Crystal; Symmetry; System; Theory; Remark; Result
glassy Si₄₂.₈₆N₅₇.₁₄; -; magnesium-for-silicon substitution (MgSi), site-averaged; HSE; "this method failed its lab check in oxides; a learned potential made the glass"; "transition level above valence band (-1/-2) 1.00 eV; transition level below conduction band (-1/-2) 3.21 eV"
CaF₂ (calcium fluoride); Fm3̄m, No. 225; hydrogen at an interstitial site (Hᵢ); r2SCAN with HSE06 band edges; -; "transition level above valence band (+1/-1) 5.86 eV; transition level below conduction band (+1/-1) 3.59 eV"
SrZn2(AsO4)2; P21/c; As vacancy, site 4e at 0.45 0.7 0.06; HSE; further charges may be stable; "transition level above valence band (-1/-3) 3.73 eV; transition level below conduction band (-1/-3) 1.34 eV; transition level above valence band (-3/-5) 4.99 eV; transition level below conduction band (-3/-5) 0.08 eV"
hafnon (hafnium orthosilicate); -; titanium-for-silicon substitution (TiSi); DD-RSH-CAM; further charges may be stable; "transition level above valence band (+2/0) 1.10 eV; transition level below conduction band (+2/0) 7.82 eV; transition level above valence band (0/-1) 6.11 eV; transition level below conduction band (0/-1) 2.81 eV; transition level above valence band (-1/-2) 7.93 eV; transition level below conduction band (-1/-2) 0.99 eV"
ScAlTeO₆; P3̄1c, No. 163; fluorine-for-oxygen substitution (FO); r2SCAN with HSE06 band edges; further charges may be stable; "transition level above valence band (+1/-1) 3.60 eV; transition level below conduction band (+1/-1) 1.69 eV"
glassy Sn₃₃.₃₃O₆₆.₆₇; -; oxygen-site vacancy (VO), site-averaged; HSE; "this method failed its lab check; a learned potential made the glass; often metastable"; "transition level above valence band (+2/0) 2.62 eV; transition level below conduction band (+2/0) -0.31 eV"
sulvanite-type Cu₃NbTe₄; -; magnesium-for-copper substitution (MgCu); HSE; further charges may be stable; "transition level above valence band (+1/0) 1.02 eV; transition level below conduction band (+1/0) 0.50 eV"
beta-gallium(III) oxide; -; defect pair of a lithium-for-gallium substitution and a lithium-for-gallium substitution (LiGa–LiGa); r²SCAN; the host may rearrange around Li_Ga–Li_Ga(+1); transition level above valence band (+1/0) 0.26 eV